Calculated properties

| compound | symmetry | case | theory | remark | result |
|---|---|---|---|---|---|
| RhFeCr | I4mm | - | r²SCAN | - | bulk modulus K 161 GPa |
| Cd2MgC3N6 | C2/m | - | DFT-LDA | - | calculated E_gap 2.36 eV |
| Nb4MoCN4 | P3m1 | neutral Mo vacancy, 40-atom cell, from the pure elements | MS-PBEl | doubtful: it includes the strain energy of another functional's geometry | E_f 4.84 eV |
| Cu4MnMgSi2S8 | Pm | - | r²SCAN | doubtful | me* 1.65 m_e |
| cubic perovskite TiBaO3 | - | inner-shell 2p electrons of Ti atoms, reference: titanium, in space group 194 | r²SCAN | - | core-level binding energy referenced to the VBM 455.47 eV; ΔBE 1.67 eV; core-level shift in the initial-state approximation 0.12 eV; relaxation contribution to the binding energy shift 1.55 eV |
| Pb3(PO4)2 | C2/c | - | r²SCAN | - | F_vib(50 K) 73 meV atom⁻¹; F_vib(100 K) 69 meV atom⁻¹; F_vib(200 K) 53 meV atom⁻¹; F_vib(298 K) 30 meV atom⁻¹; F_vib(600 K) -74 meV atom⁻¹; F_vib(1000 K) -265 meV atom⁻¹ |
| LaAgGe2Al | I-4m2 | - | HSE | - | DOS within ~0.2 eV of EF 0.281 states/eV per atom |
| Cu9O2(SeO3)4Cl6 | C2/m | - | r²SCAN | - | band gap pressure coefficient 46.2 meV/GPa; calculated band-gap deformation potential dE_g/d ln V -1.46 eV; calculated direct-gap volume deformation potential aV -0.80 eV; d ln μ/d ln V of the magnetic moment μ -0.02; K 31.5 GPa |
| K2Mg[B6O7(OH)6]2·4H2O | P-1 | - | r2SCAN shifted to the HSE06 gap | - | n∞ 1.50; high-frequency relative permittivity 2.26; refractive index at a wavelength of 589 nm 1.51; Δn(λ → ∞) 0.060; optical birefringence at 589 nm 0.062; Abbe number 92 |
| AlGaLa | Pnma | - | r²SCAN | - | La 5d electron count per atom (filled states) 2.2; mean energy of the filled lanthanum 5d states measured from the Fermi level -1.97 eV; La 4f electron count per atom (filled states) 0.1; mean energy of the filled lanthanum 4f states measured from the Fermi level -1.49 eV; Ga 4s electron count per atom (filled states) 1.1; mean energy of the filled gallium 4s states measured from the Fermi level -6.45 eV |
| MgCs2BrClI2 | Immm | - | HSE06+BSE | - | Eb^exc of the direct-exciton ground state 0.573 eV; lowest bright exciton energy 3.818 eV; BSE refractive index at 589 nm 1.979 |
| Ni3Pd2Co3 | Pmmm | - | PBEsol+DMFT | - | largest paramagnetic-state d-shell local moment at long times 1.651 μB; instantaneous d-shell moment (maximum over sites) 1.892 μB |